DFT results

- Sn2VWO6 (P1): r2SCAN+rVV10 unit-cell volume (Z = 1) 149.3 Å³, volume per atom 14.93 Å³
- Hf2ZrSnO8 (P-42m): AM05 unit cell volume (12 atoms) 131.5 Å³
- Pr2GeI2 (P-3m1): r2SCAN+rVV10 volume of the conventional unit cell (5 atoms) 180.6 Å³
- Mg3GeO (Pm-3m): rev-vdW-DF2 unit cell volume 74.90 Å³, number of atoms in the cell 5, volume per atom 14.98 Å³